Calculated properties

Ba4N2S (Fd-3m) by r²SCAN-L -> cell volume 1742 Å³, number of atoms in the cell 56, volume per atom 31.11 Å³
Cu5O8 (F-43m) by PET-OMat-S (machine-learned potential) -> cell volume 565.1 Å³, number of atoms in the cell 52
C11H19Cl2NO3RuS2 (P-1) by r²SCAN+rVV10 -> cell volume (78 atoms) 819.8 Å³
K2CaUS4 (P2/m) by r²SCAN+rVV10 -> cell volume 210.1 Å³, number of atoms in the cell 8, volume per atom 26.26 Å³
LuRhGe2 (Immm) by r²SCAN+rVV10 -> cell volume (Z = 8) 576.6 Å³
Ca2MoCu (P4/nmm) by r²SCAN -> cell volume (Z = 2) 200.3 Å³
ZrSi3C4 (P-4m2) by HSE -> cell volume (Z = 1) 93.33 Å³, volume per atom 11.67 Å³
Mg2ZnO3 (P63mc) by LDA -> cell volume (12 atoms) 137.6 Å³, volume per atom 11.47 Å³
AlPd2Ga (Cmcm) by GGA-PBEsol -> cell volume 227.0 Å³, number of formula units Z 4
HgZn2S2Te (P3m1) by GGA-PBE -> cell volume 152.8 Å³, number of atoms in the cell 6, volume per atom 25.46 Å³
Cd7Se6Te (R3m) by r²SCAN -> cell volume (hexagonal axes, 42 atoms) 1248 Å³
Ba2Zn4AlGaSn2 (Amm2) by r²SCAN -> cell volume 479.0 Å³, number of formula units Z 2